{"formula": "Ti4TaNb2", "sg": "P-1", "xc": "r2SCAN", "Drude plasma energy ħΩ_p [eV]": 3.59, "r.m.s. Fermi speed [×10⁵ m/s]": 2.44, "ρ·λ [×10⁻¹⁶ Ω m²]": 10.3, "smallest intraband plasma frequency [eV]": 3.38, "maximum plasma frequency [eV]": 3.78, "best-axis ρλ [×10⁻¹⁶ Ω m²]": 9.60}
{"formula": "Cs2KPu3O12", "sg": "R-3m, rhombohedral", "xc": "r2SCAN", "hole effective mass in the ab plane [m_0]": 6.2, "m_h* (∥ c) [m_0]": 13}
{"formula": "SrY7", "sg": "Fm-3m, cubic", "xc": "r2SCAN", "shear elastic modulus [GPa]": 22.0, "Young's modulus [GPa]": 54.3, "Poisson's ratio": 0.23, "theoretical density [g/cm³]": 4.12, "bulk modulus [GPa]": 34.1, "Ranganathan–Ostoja-Starzewski anisotropy index": 1.3}
{"formula": "Am2ON", "sg": "R-3m", "xc": "r2SCAN", "per-atom electron population of the occupied Am(6d) states": 1.3, "centre of gravity of the occupied Am 6d states with respect to the Fermi energy [eV]": -3.41, "per-atom electron population of the occupied Am(5f) states": 6.5, "centre of gravity of the occupied Am 5f states with respect to the Fermi energy [eV]": -0.76, "per-atom electron population of the occupied O(2p) states": 4.7, "centre of gravity of the occupied O 2p states with respect to the Fermi energy [eV]": -5.04}
{"formula": "BaPd4Bi2", "sg": "I4/mcm", "xc": "r2SCAN", "magnitude of the Pd quadrupole coupling constant [MHz]": 52.6, "highest ν_NQR(Pd) [MHz]": 15.0, "V_zz(Bi) [×10²¹ V/m²]": 14.7, "EFG asymmetry parameter η at the Bi site": 0.99, "magnitude of the Bi quadrupole coupling constant [MHz]": 150, "highest ν_NQR(Bi) [MHz]": 22.9}
{"formula": "HfZr2S2Se4", "sg": "P3m1, trigonal", "case": "+1.5% (0001) biaxial strain", "xc": "r2SCAN+D3(BJ)", "lowest zone-center optical phonon frequency (negative if imaginary) [1/cm]": 19.60}
{"formula": "La2MgRuO6", "sg": "R-3, rhombohedral", "xc": "r2SCAN", "√⟨u²⟩ per Cartesian component for La at 298 K [Å]": 0.079, "√⟨u²⟩ per Cartesian component for Mg at 298 K [Å]": 0.068, "√⟨u²⟩ per Cartesian component for Ru at 298 K [Å]": 0.056, "√⟨u²⟩ per Cartesian component for O at 298 K [Å]": 0.093}
{"formula": "CaAu2Al2", "sg": "P4/nmm, tetragonal", "xc": "r2SCAN", "real relative permittivity (n² − k²) at 633 nm": -13, "ε″(633 nm)": 13}